Computed values

Task: estimate the r2SCAN+D3(BJ) result for Mg6SeS2Te3 [P-62m, No. 189] (remark: doubtful: it includes the strain energy of another functional's geometry).
Answer: energy of mixing from Mg2STe and Mg2SeTe in the P-6m2 structure 0.175 meV/atom